Simulation summary

PET-OMat-S (machine-learned potential) run on Mo2Sn3Pb (space group Fmm2, #42) finished: unit cell volume (24 atoms) = 518.9 Å³
DFT (PBEsol) run on BAlN2 (space group Cm, #8) finished: unit cell volume = 129.6 Å³, number of atoms in the cell = 16
PET-OMat-S (machine-learned potential) run on wurtzite gallium antimonide finished: unit cell volume = 120.1 Å³, number of atoms in the cell = 4, volume per atom = 30.04 Å³
DFT (PBEsol) run on Tl2MnBr2Cl4 (space group I4/mmm, #139) finished: unit cell volume = 460.6 Å³, number of atoms in the cell = 18
r²SCAN+rVV10 run on Tl2SiTe3 (space group P-1, #2) finished: unit cell volume = 425.8 Å³, number of formula units Z = 2
PET-OMAD-S (machine-learned potential) run on indium antimonide finished: unit cell volume = 276.8 Å³, number of formula units Z = 4
r²SCAN+rVV10 run on Sn2TiTe6 (space group C2/m, #12) finished: unit cell volume = 558.5 Å³, number of atoms in the cell = 18
r2SCAN meta-GGA run on Ba6Pd2Zn (space group P-31m, #162) finished: unit cell volume = 428.5 Å³, number of atoms in the cell = 9, volume per atom = 47.61 Å³
r2SCAN meta-GGA run on Tl2Sr2O3 (space group R-3m) finished: unit cell volume (hexagonal axes) = 423.4 Å³, number of formula units Z = 3
HSE06 hybrid DFT run on In2Al3As5 (space group I-4m2, #119) finished: unit cell volume = 499.8 Å³, number of formula units Z = 2
SevenNet-l3i5 (machine-learned potential) run on Sr2ScRuO6 (space group R-3) finished: unit cell volume (hexagonal axes) = 392.7 Å³, number of formula units Z = 3
DFT (PBE) run on Cs2CuGaI6 (space group Fm-3m, #225) finished: unit cell volume = 1552 Å³, number of atoms in the cell = 40, volume per atom = 38.79 Å³
LAK run on SrPdSb (space group P-6m2, #187) finished: unit cell volume = 84.80 Å³, number of atoms in the cell = 3, volume per atom = 28.27 Å³
PET-MAD-S 1.6+D3(BJ) (machine-learned potential) run on ordered Cd0.5Zn0.5Te0.375S0.625 (space group Cm, #8) finished: unit cell volume = 806.3 Å³, number of atoms in the cell = 32
PET-OMat-S (machine-learned potential) run on Ba3Ga2Ge2 (space group Immm, #71) finished: unit cell volume = 448.1 Å³, number of formula units Z = 2
HSE06+D3 run on HfZrS4 (space group P2/m) finished: unit cell volume (6 atoms) = 140.9 Å³